Simulation summary

Fr₂SrV₄O₁₂ (No. 123) by r2SCAN+U => ΔHf -2.56 eV per atom